| formula | symmetry | method | result |
|---|---|---|---|
| rhombohedral CdZnSe2 | R3m, rhombohedral | DFT-PBE | volume of the conventional unit cell (hexagonal axes) 317.6 Å³; number of atoms in the cell 12 |
| monoclinic Na2Ir3PdB4 | C2, monoclinic | DFT (r2SCAN) | volume of the conventional unit cell (20 atoms) 286.6 Å³ |
| BaCaZr2O6 | P4/mmm | PET-OMat-S+D3(BJ) (machine-learned potential) | volume of the conventional unit cell 144.1 Å³; number of formula units Z 1; volume per atom 14.41 Å³ |
| CsPrMnTe3 | Cmcm | r²SCAN+rVV10 | volume of the conventional unit cell 913.2 Å³; number of formula units Z 4; volume per atom 38.05 Å³ |